Simulation summary

Li3Tl3Br10 [P-1] / r²SCAN+rVV10 / cell volume 445.4 Å³ / number of formula units Z 1
LaCoO3 [C2/c] / r²SCAN+U / unit cell volume 458.4 Å³ / number of atoms in the cell 40